Calculated properties

Ni4NdCa3 (space group P-6m2, no. 187) | r²SCAN | formation energy from the elements: -0.2 eV per atom
Cu3K2P2 (space group R-3m, no. 166) | r²SCAN | formation energy from the elements: -0.2 eV per atom
VWC2 (space group Pmm2, no. 25) | r²SCAN | formation energy from the elements: -0.2 eV per atom
CuScS2 (space group P3m1, no. 156) | r²SCAN | formation energy from the elements: -1.5 eV per atom
TlI7 (space group P2_1/m, no. 11) | r²SCAN+rVV10 | formation energy from the elements: -0.1 eV per atom
MgPoO3 (space group P6_3, no. 173) | r²SCAN | formation energy from the elements: -1.8 eV per atom
GaAlN2 (space group Pna21) | HSE | formation energy from the elements: -1.0 eV per atom
SnBaLi2Se4 (space group I-42m, no. 121) | r²SCAN | formation energy from the elements: -1.4 eV per atom
ScSbSe2Te (space group R3m) | GGA-PBE (remark: doubtful: it includes the strain energy of another functional's geometry) | formation energy from the elements: -0.8 eV per atom
Al2TiSi (space group I4/mmm, no. 139) | r²SCAN | formation energy from the elements: -0.4 eV per atom
Ba2CdO2F2 (space group I4/mmm) | r²SCAN+rVV10 | formation energy from the elements: -2.9 eV per atom
CrSr2O3 (space group Immm, no. 71) | r²SCAN | formation energy from the elements: -2.7 eV per atom
AlBSb2 (space group P3m1, no. 156) | r²SCAN | formation energy from the elements: 0.2 eV per atom
Be3Ni2Zr (space group P6/mmm, no. 191) | r²SCAN | formation energy from the elements: -0.4 eV per atom
Ba2TeI2 (space group R-3m, no. 166) | r²SCAN+rVV10 | formation energy from the elements: -2.0 eV per atom
Ruddlesden–Popper Ti2Sr3O7 (space group I4/mmm, no. 139) | GGA-PBE | formation energy from the elements: -3.1 eV per atom
HfZrNi (space group P42/mcm) | GGA-PBE | formation energy from the elements: -0.3 eV per atom
Cu3NaS2 (space group Fd-3m, no. 227) | r²SCAN | formation energy from the elements: -0.5 eV per atom
Lu3CSb (space group Pm-3m, no. 221) | r²SCAN | formation energy from the elements: -0.7 eV per atom
MoTaCO (space group P3m1, no. 156) | GGA-PBEsol | formation energy from the elements: -0.9 eV per atom
LiNiSn2 (space group P-3m1) | r²SCAN | formation energy from the elements: -0.2 eV per atom
RhHg2SeF5 (space group Cm, no. 8) | r²SCAN+D4 | formation energy from the elements: -1.4 eV per atom
schafarzikite-type NiSb2O4 | r²SCAN | formation energy from the elements: -1.4 eV per atom
MnOHBr (space group P6_3mc, no. 186) | r²SCAN+rVV10 | formation energy from the elements: -1.4 eV per atom